Calculated properties

compound, space group, theory, mismatch between the filled Ni d states and copper's [eV]
NiNbTe2, Pmna, r2SCAN meta-GGA, 0.86